DFT results

compound  space group  method  remark  result
Ba₇InTa₁₆O₄₈ (barium indium tantalum oxide)  Cm  B3LYP  the magnetic order is undecided  net magnetisation 1.00 μB per formula unit
Al₅O₁₅P₃  C2  r2SCAN  -  magnetic moment per formula unit 0.00 μB
Mn-Rh-Pt compound Mn₂RhPt  P4/mmm  r2SCAN  -  net magnetisation 0.00 μB per formula unit
SrPb2Sn  P3m1  r2SCAN  -  magnetic moment 0.00 μB per formula unit
U3NbSb5  P63/mcm  r2SCAN+rVV10  -  magnetic moment 3.24 μB per formula unit
Pt-Ni-Cu compound Pt₄NiCu₅  P4/mmm  vdW-DF-cx  -  magnetic moment 0.44 μB/formula unit
Zr-Cu-Be compound Zr₂Cu₆Be₁₁  R3̄m  r2SCAN  -  magnetic moment 0.00 μB/formula unit
Na-In-Ga-Sn compound Na₂InGaSn₄  I4̄2d  r2SCAN  -  net magnetic moment 0.00 μB per formula unit
orthorhombic TiNiSi  Pnma  r2SCAN  -  magnetic moment 0.00 μB/formula unit
HfBe₂La₂BaO₈  P3̄  HSE06  -  net magnetic moment 0.00 μB per formula unit
GdPd₂Ga₂Si (gadolinium palladium gallium silicide)  Cmmm  optB88-vdW+U  another spin order may be lower  net magnetisation 7.08 μB per formula unit
V-Mn-Fe-Mg compound VMnFeMg  F4̄3m  r2SCAN  doubtful; another spin order may be lower  net moment 3.92 μB/formula unit